Simulation summary

IrNiScSi3 [I4/mmm, tetragonal] by DFT (r2SCAN) => cell volume V 370.3 Å³, number of formula units Z 4
AgNiZr2 [P4/mmm, tetragonal] by DFT-PBE => unit-cell volume 73.41 Å³, number of formula units Z 1